DFT results

## triclinic C₅H₄CdN₁₀ (P-1)
r2SCAN+rVV10 results
bulk-to-shear modulus ratio: 2.32
longitudinal wave speed cL: 3.23 km/s
shear wave velocity: 1.69 km/s
vm: 1.89 km/s
Debye temp.: 252 K
κph,min: 0.74 W/(m·K)

## euclase (BeAlSiO₄(OH))
r2SCAN results
bulk-to-shear modulus ratio: 1.57
longitudinal wave speed cL: 9.72 km/s
shear wave velocity: 5.70 km/s
vm: 6.32 km/s
Debye temp.: 917 K
κph,min: 2.8 W/(m·K)

## rhombohedral Ag1 Au4 Ba1 Mg2 (R-3m)
r2SCAN results
remark: metallic, and in good metals electrons carry most of the heat
bulk-to-shear modulus ratio: 3.42
longitudinal wave speed cL: 2.89 km/s
shear wave velocity: 1.33 km/s
vm: 1.50 km/s
Debye temp.: 158 K
κph,min: 0.39 W/(m·K)

## cubic Cl6 Cs2 Re1 (Fm-3m)
r2SCAN+rVV10 results
bulk-to-shear modulus ratio: 1.79
longitudinal wave speed cL: 2.57 km/s
shear wave velocity: 1.45 km/s
vm: 1.62 km/s
Debye temp.: 156 K
κph,min: 0.32 W/(m·K)

## RhPBr2 (P3m1)
r2SCAN+rVV10 results
bulk-to-shear modulus ratio: 2.20
longitudinal wave speed cL: 3.48 km/s
shear wave velocity: 1.85 km/s
vm: 2.07 km/s
Debye temp.: 221 K
κph,min: 0.51 W/(m·K)

## C5H3NOS (P21/c)
r2SCAN+rVV10 results
bulk-to-shear modulus ratio: 2.18
longitudinal wave speed cL: 3.63 km/s
shear wave velocity: 1.94 km/s
vm: 2.16 km/s
Debye temp.: 280 K
κph,min: 0.79 W/(m·K)

## tetragonal Be1 Cs3 F5 (I4/mcm)
r2SCAN results
bulk-to-shear modulus ratio: 2.29
longitudinal wave speed cL: 3.11 km/s
shear wave velocity: 1.63 km/s
vm: 1.83 km/s
Debye temp.: 199 K
κph,min: 0.47 W/(m·K)

## orthorhombic Ir2 Sb2 Sc1 Ta1 (Pmn2₁)
r2SCAN results
bulk-to-shear modulus ratio: 2.17
longitudinal wave speed cL: 4.74 km/s
shear wave velocity: 2.53 km/s
vm: 2.83 km/s
Debye temp.: 309 K
κph,min: 0.73 W/(m·K)